Calculated properties

BiAsO4 (I41/a) by LDA => unit cell volume 300.3 Å³, number of formula units Z 4